{"formula": "In7N3P3As", "sg": "Imm2", "xc": "DFT (r2SCAN)", "volume of the unit cell (Z = 2) [Å³]": 593.3}
{"formula": "rhombohedral Fe3Rh", "sg": "R-3m", "xc": "MACE-MPA-0 (machine-learned potential)", "volume of the unit cell (hexagonal axes, Z = 3) [Å³]": 154.7, "volume per atom [Å³]": 12.89}